Calculated properties

Q: What does DFT (r2SCAN) give for GdAl3(BO3)4 (space group R32)?
A: The net moment per formula unit is 7.0 μB.